Simulation summary

| Compound | Space group | Theory | States at Fermi level with spin-orbit coupling [per eV per atom] |
|---|---|---|---|
| cubic InCuNiHf | F-43m, No. 216 | r2SCAN meta-GGA | 0.38 |
| TaNb6Sb | Amm2 | r2SCAN meta-GGA | 0.74 |